* cubic Zr<sub>3</sub>AlC (#221): PET-OMat-S (machine-learned potential) cell volume V 92.55 Å³, number of atoms in the cell 5
* tetragonal AgCu<sub>2</sub>InBi<sub>2</sub> (#115): DFT (PBEsol) volume of the conventional unit cell (Z = 1) 130.1 Å³, volume per atom 21.68 Å³
* rhombohedral BaCu (#166): rSCAN unit-cell volume (hexagonal axes, Z = 6) 431.5 Å³
* B2 AgZn: DFT (LDA) unit cell volume (Z = 1) 28.96 Å³
* rhombohedral Ga<sub>5</sub>PAs<sub>3</sub>Sb (#160): DFT (r2SCAN) unit cell volume (hexagonal axes, 30 atoms) 702.2 Å³, volume per atom 23.41 Å³
* fcc palladium: PBEsol, at 300 K with vibrations, on the crystal relaxed again in that unit cell volume 58.80 Å³, number of atoms in the cell 4
* orthorhombic YGe<sub>3</sub> (#63): r2SCAN+rVV10 conventional cell volume (16 atoms) 332.8 Å³, volume per atom 20.80 Å³
* cubic SrC<sub>6</sub> (#221): DFT (r2SCAN) (remark: doubtful) conventional cell volume 69.20 Å³, number of atoms in the cell 7, volume per atom 9.886 Å³
* cubic NpSn<sub>3</sub> (#221): DFT (r2SCAN) unit cell volume 103.5 Å³, number of atoms in the cell 4
* orthorhombic CsLi<sub>2</sub>Bi (#59): r2SCAN+rVV10 unit cell volume (8 atoms) 263.6 Å³
* tetragonal Mg<sub>2</sub>IrAg<sub>2</sub> (#139): DFT (r2SCAN) conventional cell volume 164.5 Å³, number of formula units Z 2
* tetragonal tin disulfide (#122): SevenNet-0 (machine-learned potential) unit-cell volume (Z = 4) 367.9 Å³
* rocksalt lithium bromide (#225): MACE-MPA-0+D3(BJ) (machine-learned potential) volume of the unit cell (Z = 4) 157.6 Å³, volume per atom 19.70 Å³
* tetragonal Sc<sub>5</sub>Mg<sub>2</sub>Pd<sub>2</sub>Ga (#127): DFT (r2SCAN) unit cell volume 426.2 Å³, number of formula units Z 2
* orthorhombic Ca<sub>2</sub>MnGaO<sub>5</sub> (#46): DFT (r2SCAN) volume of the unit cell (Z = 4) 439.2 Å³, volume per atom 12.20 Å³
* KFeO2 (I-42d): hybrid DFT (HSE06) volume of the conventional unit cell (16 atoms) 254.7 Å³, volume per atom 15.92 Å³